Simulation summary

* amorphous Si24.6Al10.5O64.9: r2SCAN+rVV10 (remark: a learned potential made the glass; this method failed its lab check; its conductivities tend to be low) Allen–Feldman thermal conductivity κ_AF at 300 K 0.975 W m⁻¹ K⁻¹, thermal diffusivity a (T = 300 K) 0.540 mm²/s
* amorphous Hf12.2La11.1Al10.7Si3O63: r2SCAN+rVV10 (remark: a learned potential made the glass; this method failed its lab check; its conductivities tend to be low) Allen–Feldman thermal conductivity κ_AF at 300 K 0.743 W m⁻¹ K⁻¹, thermal diffusivity a (T = 300 K) 0.329 mm²/s
* amorphous As34Sb8Te58: r2SCAN+rVV10 (remark: a learned potential made the glass; this method failed its lab check; its conductivities tend to be low) Allen–Feldman thermal conductivity κ_AF at 300 K 0.140 W m⁻¹ K⁻¹, thermal diffusivity a (T = 300 K) 0.114 mm²/s
* amorphous Hf29.9Y4.1O66: r2SCAN+rVV10 (remark: a learned potential made the glass; this method failed its lab check; its conductivities tend to be low) Allen–Feldman thermal conductivity κ_AF at 300 K 0.843 W m⁻¹ K⁻¹, thermal diffusivity a (T = 300 K) 0.333 mm²/s
* amorphous GeS2: r2SCAN+rVV10 (remark: a learned potential made the glass; this method failed its lab check; its conductivities tend to be low) Allen–Feldman thermal conductivity κ_AF at 300 K 0.225 W m⁻¹ K⁻¹, thermal diffusivity a (T = 300 K) 0.175 mm²/s
* amorphous Al80Ge20 oxide: r2SCAN+rVV10 (remark: a learned potential made the glass; this method failed its lab check; its conductivities tend to be low) Allen–Feldman thermal conductivity κ_AF at 300 K 1.27 W m⁻¹ K⁻¹, thermal diffusivity a (T = 300 K) 0.515 mm²/s
* amorphous Al34.1Si9.6O28.1N28.1: r2SCAN+rVV10 (remark: a learned potential made the glass; this method failed its lab check; its conductivities tend to be low) Allen–Feldman thermal conductivity κ_AF at 300 K 1.49 W m⁻¹ K⁻¹, thermal diffusivity a (T = 300 K) 0.639 mm²/s
* amorphous indium-antimony-selenium (6 at.% In, 13 at.% Sb and 81 at.% Se): r2SCAN+rVV10 (remark: a learned potential made the glass; this method failed its lab check; its conductivities tend to be low) Allen–Feldman thermal conductivity κ_AF at 300 K 0.140 W m⁻¹ K⁻¹, thermal diffusivity a (T = 300 K) 0.106 mm²/s
* amorphous Y38Al34Hf28 oxynitride with 44% N: r2SCAN+rVV10 (remark: a learned potential made the glass; this method failed its lab check; its conductivities tend to be low) Allen–Feldman thermal conductivity κ_AF at 300 K 0.798 W m⁻¹ K⁻¹, thermal diffusivity a (T = 300 K) 0.345 mm²/s